Q: What does r2SCAN+rVV10 give for Nb2WSe6 (C2/m)?
A: The imaginary part of the interband dielectric function at 0.5 eV is 29, the imaginary part of the interband dielectric function at 0.75 eV is 14, the imaginary part of the interband dielectric function at 1 eV is 8.3, the imaginary part of the interband dielectric function at 1.25 eV is 6.5, the imaginary part of the interband dielectric function at 1.5 eV is 7.0 and the imaginary part of the interband dielectric function at 2 eV is 13.

Task: estimate the r2SCAN result for Y2Rh3PdGe4 (P-4m2).
Answer: imaginary part of the interband dielectric function at 0.5 eV 77, imaginary part of the interband dielectric function at 0.75 eV 59, imaginary part of the interband dielectric function at 1 eV 42, imaginary part of the interband dielectric function at 1.25 eV 27, imaginary part of the interband dielectric function at 1.5 eV 20 and imaginary part of the interband dielectric function at 2 eV 12

Task: estimate the r2SCAN result for Sr3Pd2Sn3 (Cmcm).
Answer: imaginary part of the interband dielectric function at 3 eV 6.7 and imaginary part of the interband dielectric function at 5 eV 5.3

Task: estimate the r2SCAN result for Ni3Bi2 (Ibam).
Answer: imaginary part of the interband dielectric function at 0.5 eV 63, imaginary part of the interband dielectric function at 0.75 eV 41, imaginary part of the interband dielectric function at 1 eV 31, imaginary part of the interband dielectric function at 1.25 eV 23, imaginary part of the interband dielectric function at 1.5 eV 20 and imaginary part of the interband dielectric function at 2 eV 16

Q: What does r2SCAN give for Sr2MgIr3As4 (P-4m2)?
A: The imaginary part of the interband dielectric function at 3 eV is 6.0 and the imaginary part of the interband dielectric function at 5 eV is 7.5.

Task: estimate the r2SCAN result for Y6Ag2Zn (Immm).
Answer: imaginary part of the interband dielectric function at 3 eV 8.1 and imaginary part of the interband dielectric function at 5 eV 4.7

Task: estimate the r2SCAN result for Ca2IrPt3Sn4 (P-4m2).
Answer: imaginary part of the interband dielectric function at 0.5 eV 48, imaginary part of the interband dielectric function at 0.75 eV 39, imaginary part of the interband dielectric function at 1 eV 37, imaginary part of the interband dielectric function at 1.25 eV 32, imaginary part of the interband dielectric function at 1.5 eV 25 and imaginary part of the interband dielectric function at 2 eV 16

Task: estimate the r2SCAN result for Mg2NbIr2 (Cmmm).
Answer: imaginary part of the interband dielectric function at 0.5 eV 32, imaginary part of the interband dielectric function at 0.75 eV 26, imaginary part of the interband dielectric function at 1 eV 22, imaginary part of the interband dielectric function at 1.25 eV 26, imaginary part of the interband dielectric function at 1.5 eV 22 and imaginary part of the interband dielectric function at 2 eV 25

Q: What does r2SCAN give for ScNi9Ge2 (P4/mmm)?
A: The imaginary part of the interband dielectric function at 0.5 eV is 45, the imaginary part of the interband dielectric function at 0.75 eV is 57, the imaginary part of the interband dielectric function at 1 eV is 51, the imaginary part of the interband dielectric function at 1.25 eV is 51, the imaginary part of the interband dielectric function at 1.5 eV is 44 and the imaginary part of the interband dielectric function at 2 eV is 25.